Compound  Symmetry  Functional  Remark  Result
ZnWO3  Fddd  r2SCAN+U  -  cell volume (Z = 16) 948.0 Å³
FeCo2Ga3  P4/mmm  r2SCAN  doubtful: it relaxed to a cell whose proportions differ from the given one's by over 8%  cell volume (Z = 1) 72.03 Å³
AuGaSnS4  I-4  PBEsol  -  cell volume (Z = 2) 320.4 Å³
Cd5Se2Te3  R3m  PET-OMAD-S (machine-learned potential)  -  cell volume (hexagonal axes) 952.2 Å³; number of formula units Z 3; volume per atom 31.74 Å³
AlSb  Pbam  r2SCAN+rVV10  -  cell volume 476.2 Å³; number of formula units Z 8
MgZr3Pt2PdAl2  Amm2  PET-OMat-S (machine-learned potential)  -  cell volume 329.7 Å³; number of atoms in the cell 18
HgCdS2  Cm  PBEsol  -  cell volume 400.3 Å³; number of formula units Z 4
CsLi2TeI  I4mm  PET-OMAD-S (machine-learned potential)  -  cell volume 322.6 Å³; number of formula units Z 2